Calculated properties

[r2SCAN meta-GGA] Ba2ScTeO6 (Fm-3m, No. 225): highest-frequency O NQR line = 1.54 MHz